(10-10)-oriented hexagonal Ni$_7$B$_3$ surface (#186), terminated by Ni over 2 Ni by r2SCAN -> direction-averaged surface stress (tensile positive) 2.5 N/m
(0001)-oriented trigonal Sr$_3$Mg$_2$In surface (#164), terminated by a half-occupied layer of Mg over Sr and Mg by r2SCAN -> direction-averaged surface stress (tensile positive) 0.7 N/m
(201)-oriented tetragonal Zr$_2$Co$_2$In surface (#127), terminated by Co over Zr by r2SCAN -> direction-averaged surface stress (tensile positive) 1.6 N/m
CaZnSn (P63/mmc), (11-24) surface, ending in CaZnSn over CaZnSn by r2SCAN -> direction-averaged surface stress (tensile positive) 0.6 N/m
CrH2 (I4/mmm), (100) surface, ending in half a plane of CrH2 over CrH2 by r2SCAN -> direction-averaged surface stress (tensile positive) 1.5 N/m
(100)-oriented tetragonal UGeS surface (#129), terminated by UGeS over UGeS by r2SCAN -> direction-averaged surface stress (tensile positive) 0.9 N/m
Sr4RhTaO8 (Cmmm), (010) surface, ending in 2 O over 2 Sr by r2SCAN -> direction-averaged surface stress (tensile positive) 1.7 N/m
(111)-oriented cubic NaAg$_2$ surface (#227), terminated by a half-occupied layer of Ag over Na by r2SCAN -> direction-averaged surface stress (tensile positive) 0.7 N/m
(001)-oriented orthorhombic MoCoP surface (#62), terminated by Mo over P by r2SCAN -> direction-averaged surface stress (tensile positive) 2.2 N/m
(101)-oriented L10 FePd surface, terminated by FePd over FePd by r2SCAN -> direction-averaged surface stress (tensile positive) 1.1 N/m
(010)-oriented orthorhombic BaVS$_3$ surface (#36), terminated by S over Ba by r2SCAN -> direction-averaged surface stress (tensile positive) 0.4 N/m
(100)-oriented tetragonal KNaEuNbO$_5$ surface (#129), terminated by 2 O over KNaEuNbO by r2SCAN -> direction-averaged surface stress (tensile positive) -0.2 N/m